First-principles data

Within r²SCAN+rVV10, the sulfur–titanium anti-site defect pair in rhombohedral TiS2 in R-3m (charge: 0) (remark: ends as another defect, in which an exchanged atom lies far from the site that it was given) is found to have an antisite pair formation energy (nearby sites) of 5.36 eV.
Within r2SCAN, the ruthenium–tellurium anti-site defect pair in marcasite-type RuTe2 (charge: 0) is found to have an antisite pair formation energy (nearby sites) of 4.94 eV.
The indium–scandium anti-site defect pair in L21 ScPt2In (charge: 0) was studied in r2SCAN, where its antisite pair formation energy (nearby sites) equals 0.67 eV.
The oxygen–phosphorus anti-site defect pair in monoclinic NdPO4 in P21/c (charge: 0) was studied in r2SCAN, where its antisite pair formation energy (nearby sites) equals 17.03 eV.
Within r2SCAN, Nb and Ni on each other's sites in NbNi4P16 in C2/c (charge: 0) is found to have an antisite pair formation energy (nearby sites) of 3.74 eV.
Ir and Pu on each other's sites in PuIr2 in Fd-3m (charge: 0) was studied in r2SCAN, where its antisite pair formation energy (nearby sites) equals 3.43 eV.
Within r²SCAN+rVV10, the chlorine–tellurium anti-site defect pair in monoclinic Te3Cl2 in P21/c (charge: 0) is found to have an antisite pair formation energy (nearby sites) of 1.48 eV.
O and Se on each other's sites in Fe2(SeO3)3 in P63/m (charge: 0) was studied in r²SCAN+U (remark: ends as another defect, in which an exchanged atom lies far from the site that it was given), where its antisite pair formation energy (nearby sites) equals 3.66 eV.
Within r2SCAN, the copper–vanadium anti-site defect pair in beta-Cu3V2O8 (charge: 0) is found to have an antisite pair formation energy (nearby sites) of 2.87 eV.
The tin–zirconium anti-site defect pair in hexagonal Zr5Sn4 in P63/mcm (charge: 0) was studied in r2SCAN, where its antisite pair formation energy (nearby sites) equals 3.10 eV.
Within r²SCAN+rVV10, As and Sb on each other's sites in Ba5Sb5As2 in C2/m (charge: 0) is found to have an antisite pair formation energy (nearby sites) of -0.05 eV.
The iridium–tin anti-site defect pair in beta-IrSn4 (charge: 0) was studied in r2SCAN, where its antisite pair formation energy (nearby sites) equals 2.64 eV.
Within r2SCAN, the bismuth–tantalum anti-site defect pair in hexagonal BiTa7O19 in P-6c2 (charge: 0) is found to have an antisite pair formation energy (nearby sites) of 2.05 eV.
Within r2SCAN, Mg and Re on each other's sites in Mg3ReH7 in P63/mmc (charge: 0) (remark: Another defect let the crystal relax to a form that is 2 meV per atom lower, so the crystal is unstable at 0 K) is found to have an antisite pair formation energy (nearby sites) of 5.16 eV.
The barium–titanium anti-site defect pair in tetragonal BaTiO3 (charge: 0) was studied in r2SCAN (remark: ends as another defect, in which an exchanged atom lies far from the site that it was given), where its antisite pair formation energy (nearby sites) equals 6.26 eV.